## rhombohedral ZnGaPS [R3m, rhombohedral]
AMSET without the carriers' screening of phonons (r2SCAN's bands fitted to HSE06's, with spin-orbit coupling) results
relative contribution of polar optical phonons to electron scattering in the pure crystal at 900 K: 91 %
best-to-worst-axis S²σ ratio at 900 K from AMSET, at the electron concentration that maximizes the best-axis S²σ: 1.3
maximum n-type power factor along the best axis at 900 K (AMSET): 44.6 μW/(cm K²)
AMSET n-type conductivity at 900 K for n = 10¹⁹ cm⁻³: 45 S/cm
electron drift mobility μ computed using AMSET at a carrier density of 10¹⁹ cm⁻³ and 900 K: 28 cm² V⁻¹ s⁻¹